SevenNet-0 (machine-learned potential) gives KLi2Sb (Amm2) a unit-cell volume of 230.2 Å³, a number of formula units Z of 2 and a volume per atom of 28.77 Å³.